Simulation summary

DFT-PBE run on cubic H8 Lu1 Ti3 (space group #221) finished: formation enthalpy = -0.49 eV per atom
EAM (force field) run on cubic Ag1 W3 (space group #221) finished: softest optical mode frequency at q = 0 (negative if unstable) = 122.0 cm-1
DFT-r2SCAN run on orthorhombic Br2 S2 Tc1 Ti1 (space group #44) finished: net spin moment = 0.00 μB/atom
GLLB-SC run on tetragonal Al3 Ga1 N4 (space group #121), -3% biaxial strain in the (100) plane (remark: doubtful) finished: harmonic mean of the directional hole effective masses = 0.697 mₑ
DFT-r2SCAN run on Th3Ru (space group Pnma) finished: theoretical band gap E_g = 0.00 eV
DFT-PBE run on CdHgTe2 (space group R3m) finished: average volume per atom = 36.6 Å³/atom
PET-OMAD-S (machine-learned potential) run on MoNiAl2 (space group Fm-3m) finished: longitudinal acoustic velocity (polycrystalline average) = 5.901 km s⁻¹, isotropic aggregate V_S = 2.754 km s⁻¹, θ_D from elastic constants = 389.5 K
DFT-r2SCAN run on tetragonal Mg2 Pt3 V1 (space group #123) finished: signed distance to the hull of all other phases (positive above) = 28 meV per atom
an independent-particle absorption spectrum (r2SCAN+rVV10, shifted to HSE06's gap) run on CsAu3Se2 (space group P-3m1) finished: ion-clamped dielectric constant within the independent-particle approximation (IPA) = 6.48, spread in the absorption edge across light polarizations = 0.04 eV, theoretical absorption onset offset E_onset − E_g = 0.20 eV
DFT-PBE run on cubic Na2Se (sodium selenide) (space group #225), on the lattice of Na2S (remark: doubtful) finished: harmonic mean of the directional hole effective masses = 0.760 mₑ
DFT (LDA) run on L12 ScAl3 (space group Pm-3m), -1.5% biaxial strain in the (110) plane finished: average volume per atom = 16.1 Å³/atom
rev-vdW-DF2 run on In2(NO2)Cl5 (space group P1) finished: theoretical band gap E_g = 2.84 eV
DFT-r2SCAN run on BaAlH5 (space group Pna21) finished: formation enthalpy = -0.44 eV per atom
DFT-PBE run on cubic Fe1 Mn1 Si1 V1 (space group #216) finished: average volume per atom = 11.1 Å³/atom
PBEsol run on GaN: the GaN(10−10) surface with 1 O and 3 H added, structure 7ec273 finished: energy difference ΔE with respect to the starting configuration = -0.21 eV
r2SCAN, of the electrons alone, at long wavelengths run on tetragonal RbB3O5 (rubidium triborate) (space group #82) finished: refr. index = 1.565, Δn = 0.059
r2SCAN+rVV10 run on orthorhombic Ga2 Ge1 N4 Zn1 (space group #31) finished: volumetric mass density = 6.14 g/cm^3, signed distance to the hull of all other phases (positive above) = -1 meV per atom, cohesive energy = 4.43 eV per atom
DFT-r2SCAN run on monoclinic Ca2 Ga1 Mg1 N3 (space group #8) finished: high-frequency dielectric constant ε_∞ = 5.66, lowest zone-center optical phonon frequency = 96 cm-1, frequency of the highest optical mode at the Γ point (LO–TO splitting included) = 749 cm-1, average frequency of the IR-active modes = 134 cm-1
DFT-HSE06 run on hexagonal AuCN (gold(I) cyanide) (space group #183) finished: theoretical band gap E_g = 1.72 eV
DFT-PBEsol run on cubic Ge1 Sn1 (space group #216), +3% biaxial strain in the (001) plane finished: electronic density of states near the Fermi level (within about 0.2 eV) = 0.071 states/eV per atom, Hill-averaged shear modulus G_H = 29.34 GPa, Young's modulus E in the Hill approximation = 72.43 GPa, ΔE vs. the undeformed cell = 11.69 meV per atom, average in-plane stress (tensile positive) = 2.100 GPa, Poisson's ratio (Hill) = 0.234
r2SCAN+rVV10 run on Hg3P2Cl2 (space group C2/m) finished: average volume per atom = 29.2 Å³/atom
DFT-r2SCAN run on BiNbO4 (space group C2/c) finished: conduction-band effective mass = 1.39 mₑ
DFT-r2SCAN run on monoclinic Ge2 Ru1 Y2 (space group #12), wavelength: 633, thickness: 10 finished: CIE 1976 colour parameter b* = 0.00, CIELAB chroma = 3, solar absorption efficiency of a flat surface = 52 %, visible light transmittance of a film 10 nm thick = 30 %, energy width of the hyperbolic regime = 0.00 eV, difference in %R between polarizations (λ = 633 nm) = 6 points
vdW-DF-cx run on BaGe2Br6 (space group R3) finished: formation enthalpy = -1.07 eV per atom
DFT-r2SCAN run on LuCu3(BO3)2 (space group R-3) finished: theoretical band gap E_g = 1.35 eV
the Bethe-Salpeter equation (on r2SCAN's bands) run on monoclinic Br4 Cs5 I1 (space group #12), gap: HSE06 finished: BSE-calculated electron–hole binding energy of the lowest-lying spin-singlet exciton = 0.677 eV
DFT-HSE06 run on MgTaO2N (space group Cc) finished: net spin moment = 0.00 μB/atom
DD-RSH-CAM with spin-orbit coupling run on rhombohedral Al2 Mg1 S2 Se2 (space group #166) finished: theoretical band gap E_g = 3.94 eV
r2SCAN+U run on Li4Fe5MoO10 (space group C2) finished: theoretical direct band gap = 0.96 eV
DFT-PBEsol run on tetragonal Ga3 P2 Sb1 (space group #119) finished: softest optical mode frequency at q = 0 (negative if unstable) = 60.33 cm-1, orientation-averaged phonon thermal conductivity at room temperature = 20.68 W/mK, in-plane (⊥ c) lattice thermal conductivity at room temperature = 24.46 W/mK, average lattice thermal conductivity of the isotopically pure crystal at room temperature = 21.39 W/mK
r2SCAN, of the electrons alone, at long wavelengths run on triclinic B2 K1 Na1 O4 (space group #1) finished: refr. index = 1.526, Δn = 0.103
r2SCAN+rVV10 run on tetragonal Al2 K1 Na1 Te4 (space group #124) finished: volumetric mass density = 4.32 g/cm^3, signed distance to the hull of all other phases (positive above) = 2 meV per atom, cohesive energy = 3.33 eV per atom